Calculated properties

rhombohedral HfSc2N2 (R-3m) / r2SCAN+rVV10+SOC / unit cell volume (hexagonal axes): 210.9 Å³ / number of atoms in the cell: 15
Na2TaNbO6 (C2) / GGA-PBEsol / unit cell volume: 270.4 Å³ / number of formula units Z: 2 / volume per atom: 13.52 Å³